Computed values

According to HSE06+D3, monoclinic Pt$_{2}$SSe$_{3}$ [Pm, No. 6] has an average spacing between adjacent layers of 5.221 Å.
According to HSE06, tetragonal Sc-Zn-In compound Sc$_{2}$ZnIn [P4/mmm, No. 123] (shear strain of +6.75% between the [100] and [001] directions) has a softest optical mode frequency at q = 0 (negative if unstable) of 101.5 1/cm.
According to PET-MAD-S 1.6 (machine-learned potential), ZnHg3Te4 [P-43m] has an average volume per atom of 33.6 Å³ per atom.
At the r2SCAN+U level, monoclinic K2NaPuBr6 [P2_1/c] shows a VBM-referenced center of mass of the occupied Br 4p partial DOS of -1.93 eV.
According to r2SCAN+rVV10, C14H13NO3S [P-1] has an elastic constant C$_{24}$ of 3.7 GPa, an elastic constant C$_{25}$ of 2.2 GPa, an elastic constant C$_{26}$ of -4.7 GPa, an elastic constant C$_{34}$ of -0.9 GPa, an elastic constant C$_{35}$ of 6.2 GPa and an elastic constant C$_{36}$ of -0.2 GPa.
According to r2SCAN+SOC, electrons in C10H8AgClN2 [C2/c] (remark: The undoped crystal's own electrons and holes change the coefficient by 10 μV/K or more up to 10¹⁸ per cm³ at 900 K, and the second set's often at heavier doping and lower temperature too. Those values hang on the gap, and on giving electrons and holes the same relaxation time. r2SCAN usually makes a gap too narrow. HSE06 gives these bands a gap of 2.67 eV; The electrons are so heavy that they may hop rather than move in bands, which the calculation assumes) has a maximum PF/τ at room temperature of 5.0 ×10¹⁰ W/(m K² s), a maximum PF/τ at 600 K of 5.2 ×10¹⁰ W/(m K² s) and a maximum PF/τ at 900 K of 4.5 ×10¹⁰ W/(m K² s).
At the r2SCAN+rVV10 level, hexagonal NpHBr$_{2}$ [P6$_{3}$/mmc, No. 194] shows a separation of the two highest valence bands in the VBM spin channel of 0.00 eV.
According to r2SCAN+rVV10, F-43m AlAs(110) on P63/mmc InGaO3(11-20) has a separation work of 1.74 J/m^2, a shortest interatomic distance across the interface of 1.72 Å and an interface dipole potential step ΔV of 1.39 eV.
At the r²SCAN level, monoclinic Ba$_{5}$PN$_{5}$ [C2/m, No. 12] shows a Ba-projected mean phonon frequency of 97 1/cm, a P-projected mean phonon frequency of 496 1/cm and a N-projected mean phonon frequency of 412 1/cm.
According to HISS, Ni4Cu3 [I4/mmm] (+1.5% biaxial strain in the (001) plane) has a D(E) averaged from about 0.2 eV below to about 0.2 eV above E$_{F}$ of 0.275 states/eV per atom, a spin polarization near E$_{F}$ of -35.81 % and a largest atomic spin magnetic moment of 0.804 μB.
According to PBEsol, Mn2Ni2PdCu [I4/mmm] (I4/mmm order with 56% unlike pairs) has an average volume per atom of 12.3 Å³ per atom.
At the r²SCAN level, cubic Zr-Ag-Ga compound Zr$_{2}$AgGa [Fm-3m, No. 225] shows a ΔE$_{f}$ of -0.31 eV atom⁻¹.
According to r²SCAN, tetragonal strontium magnesium copper silicide Sr$_{2}$MgCu$_{4}$Si$_{3}$ [P-4m2, No. 115] has an average QTAIM atomic volume of Sr of 17.7 Å^3, an average QTAIM atomic volume of Mg of 6.9 Å^3, an average QTAIM atomic volume of Cu of 18.3 Å^3 and an average QTAIM atomic volume of Si of 21.7 Å^3.
At the r2SCAN+rVV10 level, triclinic C$_{16}$H$_{12}$Cl$_{2}$O$_{4}$ [P-1, No. 2] shows an energy above the hull (EAH) of 244 meV per atom, an atomization energy per atom of 5.12 eV atom⁻¹ and a ρ$_{calc}$ of 1.57 g/cm^3.
At the r²SCAN level, monoclinic copper germanide Cu$_{5}$Ge [C2/m, No. 12] shows an elastic constant C$_{44}$ of 75.5 GPa, an elastic constant C$_{55}$ of 39.1 GPa, an elastic constant C$_{66}$ of 68.0 GPa, an elastic constant C$_{15}$ of 30.3 GPa, an elastic constant C$_{25}$ of 5.5 GPa and an elastic constant C$_{35}$ of -30.4 GPa.
According to r2SCAN+rVV10, Fr2LuInI6 [Fm-3m] has an n-type DOS effective mass of 0.99 m_0, a N$_{C}$ (300 K) of 2.5e+19 cm⁻³, a ΔE to next CB of 0.36 eV, a hole effective mass m$_{p}$* of 0.58 m_0, a m$_{h}$* (DOS) of 1.4 m_0 and an effective density of states at the valence band edge at room temperature of 4.3e+19 cm⁻³.
At the r²SCAN level, monoclinic Bi$_{2}$Si$_{2}$O$_{7}$ [C2/m, No. 12] shows an optical permittivity ε$_{opt}$ of 3.97, an ε$_{ion}$ of 13.8, an index of refraction of 1.99, a n$_{max}$ − n$_{min}$ of 0.144, a R (below E$_{g}$) of 0.110 and an electronic polarizability α$_{e}$ of 18.1 Å³ per formula unit.
According to r²SCAN, monoclinic tantalum molybdenum gallium carbide Ta$_{4}$Mo$_{2}$Ga$_{3}$C$_{3}$ [C2/c, No. 15] has a DOS at the Fermi level (SOC included) of 0.41 per eV per atom.
At the PET-MAD-S 1.6 (machine-learned potential) level, tetragonal V-Au compound V$_{2}$Au$_{3}$ [I4/mmm, No. 139] shows a softest optical mode frequency at q = 0 (negative if unstable) of 55.01 1/cm.
At the r²SCAN level, rhombohedral chromium rhodium oxide CrRh$_{3}$O$_{6}$ [R3, No. 146] shows an average volume per atom of 10.4 Å³ per atom.
At the r2SCAN+rVV10 and r2SCAN level, CdZnTeSe [I212121] shows a max. longitudinal piezo coefficient e of 0.10 C/m2, a longitudinal piezoelectric d constant maximised over direction of 1.8 pC/N, a maximum piezoelectric strain constant in shear of 3.4 pC/N, an absolute value of the hydrostatic piezoelectric charge coefficient of 0.0 pC/N, a maximum longitudinal piezoelectric voltage coefficient g$_{33}$* of 19.6 mV m/N and a highest electromechanical coupling constant K² (thickness mode) of 0.1 %.
At the r²SCAN level, Y5ScAu6 [Immm] shows an Y 4d PDOS at E$_{F}$ (states/eV/Y atom) of 0.64, a Sc 3d PDOS at E$_{F}$ (states/eV/Sc atom) of 0.69 and an Au 5d PDOS at E$_{F}$ (states/eV/Au atom) of 0.075.
At the r²SCAN level, La4RuIn2 [P21/m] shows an average net Bader charge per La atom of 1.04 e, an average net Bader charge per Ru atom of -1.63 e and an average net Bader charge per In atom of -1.26 e.
According to r2SCAN+SOC, electrons in LaAlTeO6 [P-31c] has a maximum PF/τ at room temperature of 3.5 ×10¹⁰ W/(m K² s), a maximum PF/τ at 600 K of 8.6 ×10¹⁰ W/(m K² s) and a maximum PF/τ at 900 K of 13 ×10¹⁰ W/(m K² s).